Simulation summary

r2SCAN with HSE06 band edges gives a V_{Na} center in tetragonal KNa2O(OH) in I4mm, tetragonal (at the chemical potential limit most favorable to the defect) (remark: further charges may be stable) a formation energy at the VBM for charge state 0 of 0.41 eV and a formation energy at the VBM for charge state -1 of 1.86 eV.
r2SCAN with HSE06 band edges predicts that interstitial F in Ag2PO3F in C2/c (in the growth that favours it most) (remark: further charges may be stable) has a formation energy at the VBM for charge state 0 of 1.32 eV and a formation energy at the VBM for charge state -1 of 2.79 eV.
r2SCAN with HSE06 band edges predicts that magnesium-site samarium in Mg₃BN₃ in P4/mmm (1a position (0, 0, 0), optimal growth conditions for forming this defect) (remark: further charges may be stable) has a formation energy at the VBM for charge state +1 of 0.32 eV and a formation energy at the VBM for charge state -1 of 2.87 eV.
r2SCAN with HSE06 band edges predicts that Cl on O's site in wurtzite ZnO in P63mc (in the growth that favours it most) (remark: further charges may be stable) has a formation energy at the VBM for charge state +1 of -1.61 eV.
r2SCAN with HSE06 band edges predicts that C on O's site in BaTiO3 in Amm2 (site 4e at 0.5 0.24 0.27, in the growth that favours it most) (remark: By its imaginary polar vibration the perfect crystal would distort at 0 K, and these numbers are for the undistorted form) has a formation energy at the VBM for charge state -1 of 6.46 eV and a formation energy at the VBM for charge state -2 of 9.04 eV.
r2SCAN+rVV10 with HSE06 band edges gives a Ni_{Li} center in tetragonal Rb5LiO2Te in P4/mmm, tetragonal (at the chemical potential limit most favorable to the defect) (remark: further charges may be stable; Its formation energy is below zero at every Fermi level, so either the crystal takes up this defect in bulk, or a competing phase that would limit it isn't listed) a formation energy at the VBM for charge state +1 of -1.83 eV, a formation energy at the VBM for charge state 0 of -0.48 eV and a formation energy at the VBM for charge state -1 of 2.20 eV.
r2SCAN+rVV10 with HSE06 band edges predicts that a P_{As} center in tetragonal BaGe2As2 in P42mc, tetragonal (at the chemical potential limit most favorable to the defect) has a formation energy at the VBM for charge state 0 of 0.06 eV.
r2SCAN with HSE06 band edges gives an Al_{Be} center in tetragonal BeAl2SiN4 in I-42m, tetragonal (at the chemical potential limit most favorable to the defect) a formation energy at the VBM for charge state +1 of -3.46 eV and a formation energy at the VBM for charge state 0 of 1.16 eV.
r2SCAN with HSE06 band edges predicts that a V_{O} center in orthorhombic calcium pyroselenite in Pbca, orthorhombic (8c site (0.24, 0.13, 0.77), most favorable growth conditions for this defect) (remark: further charges may be stable) has a formation energy at the VBM for charge state +2 of -1.68 eV, a formation energy at the VBM for charge state +1 of -0.43 eV and a formation energy at the VBM for charge state 0 of 1.08 eV.
r2SCAN+rVV10 with HSE06 band edges gives O vacancy in C6H7NO2S in Pc (site 2a at 0.67 0.15 0.26, in equilibrium with the phases into which the crystal would decompose) (remark: further charges may be stable) a formation energy at the VBM for charge state 0 of 0.12 eV.
r2SCAN+rVV10 with HSE06 band edges predicts that a V_{Al} center in tetragonal Al2BiSb in I-42d, tetragonal (at the chemical potential limit most favorable to the defect) (remark: further charges may be stable) has a formation energy at the VBM for charge state -1 of 2.85 eV, a formation energy at the VBM for charge state -2 of 3.26 eV and a formation energy at the VBM for charge state -3 of 3.98 eV.
r2SCAN with HSE06 band edges gives Cl on O's site in LaTa3O9 in Pnma (site 4c at 0.44 0.25 0.52, in the growth that favours it most) (remark: further charges may be stable) a formation energy at the VBM for charge state +1 of -1.17 eV and a formation energy at the VBM for charge state -1 of 6.43 eV.
r2SCAN+rVV10 with HSE06 band edges predicts that a Li_{Zn} center in monoclinic Sr2ZnBiP in P21/m, monoclinic (at the chemical potential limit most favorable to the defect) has a formation energy at the VBM for charge state 0 of 0.86 eV and a formation energy at the VBM for charge state -1 of 0.87 eV.
r2SCAN with HSE06 band edges predicts that a Li_{Sr} center in orthorhombic strontium imide in Pnma, orthorhombic (at the chemical potential limit most favorable to the defect) (remark: further charges may be stable) has a formation energy at the VBM for charge state +1 of 1.81 eV and a formation energy at the VBM for charge state -1 of 2.54 eV.
r2SCAN with HSE06 band edges gives Ga vacancy in defect chalcopyrite ZnGa2S4 in I-4 (site 2b at 0 0 0.5, in the growth that favours it most) (remark: further charges may be stable) a formation energy at the VBM for charge state -3 of 8.54 eV.
r2SCAN+rVV10 with HSE06 band edges predicts that a Mg_{Cu} center in tetragonal CuInGeSe4 in I-4, tetragonal (at the chemical potential limit most favorable to the defect) has a formation energy at the VBM for charge state +1 of -0.17 eV, a formation energy at the VBM for charge state 0 of 1.42 eV and a formation energy at the VBM for charge state -1 of 2.71 eV.
r2SCAN with HSE06 band edges predicts that O vacancy in cubic Ag2O in Pn-3m (in equilibrium with the phases into which the crystal would decompose) (remark: further charges may be stable) has a formation energy at the VBM for charge state 0 of 0.34 eV.
r2SCAN with HSE06 band edges predicts that Fe on Mg's site in Li2MgSi in P-43m (site 3c at 0 0.5 0.5, in the growth that favours it most) has a formation energy at the VBM for charge state +2 of 1.55 eV, a formation energy at the VBM for charge state +1 of 0.91 eV, a formation energy at the VBM for charge state 0 of 1.09 eV and a formation energy at the VBM for charge state -1 of 1.52 eV.
r2SCAN+rVV10 with HSE06 band edges predicts that Cu vacancy in CsCuS4 in P212121 (in the growth that favours it most) (remark: From another starting structure this defect rearranged the whole cell, so a lower form exists, its energies are upper limits, and its levels may be wrong) has a formation energy at the VBM for charge state +1 of 0.09 eV, a formation energy at the VBM for charge state 0 of 0.59 eV and a formation energy at the VBM for charge state -1 of 1.51 eV.
r2SCAN with HSE06 band edges predicts that a Mn_{Sb} center in monoclinic K3Cd2SbO6 in C2/m, monoclinic (at the chemical potential limit most favorable to the defect) has a formation energy at the VBM for charge state +2 of 2.07 eV, a formation energy at the VBM for charge state +1 of 1.66 eV, a formation energy at the VBM for charge state 0 of 2.46 eV and a formation energy at the VBM for charge state -1 of 3.78 eV.
r2SCAN with HSE06 band edges predicts that a Na_{Mg} center in orthorhombic Li2MgBr4 in Cmmm, orthorhombic (at the chemical potential limit most favorable to the defect) (remark: further charges may be stable) has a formation energy at the VBM for charge state 0 of 1.73 eV and a formation energy at the VBM for charge state -1 of 3.06 eV.
r2SCAN+rVV10 with HSE06 band edges predicts that a V_{Cd} center in tetragonal Cd3ZnTe4 in I-42m, tetragonal (2a site at x = 0, y = 0, z = 0, growth conditions giving the lowest defect formation energy) has a formation energy at the VBM for charge state +3 of 1.98 eV, a formation energy at the VBM for charge state +2 of 1.67 eV, a formation energy at the VBM for charge state +1 of 2.09 eV, a formation energy at the VBM for charge state 0 of 1.98 eV, a formation energy at the VBM for charge state -1 of 2.25 eV and a formation energy at the VBM for charge state -2 of 2.67 eV.
r2SCAN with HSE06 band edges predicts that a N_{O} center in tetragonal lanthanum copper oxyselenide in P4/nmm, tetragonal (at the chemical potential limit most favorable to the defect) has a formation energy at the VBM for charge state 0 of 2.94 eV and a formation energy at the VBM for charge state -1 of 2.98 eV.
r2SCAN+rVV10 with HSE06 band edges gives a P_{Si} center in monoclinic Ac3Si2S8I in C2/c, monoclinic (at the chemical potential limit most favorable to the defect) (remark: further charges may be stable) a formation energy at the VBM for charge state +1 of -1.63 eV, a formation energy at the VBM for charge state 0 of 1.25 eV, a formation energy at the VBM for charge state -1 of 3.56 eV, a formation energy at the VBM for charge state -2 of 7.00 eV and a formation energy at the VBM for charge state -3 of 10.25 eV.